DFT results

We ran SOGGA on rubidium potassium platinum fluoride (RbKPtF₆) in P312 and found that its conventional cell volume is 181.1 Å³ and its number of atoms in the cell is 9.
When Sc₄O₃S₃ in P2/m is calculated with r2SCAN, the volume of the unit cell (Z = 1) is 157.4 Å³.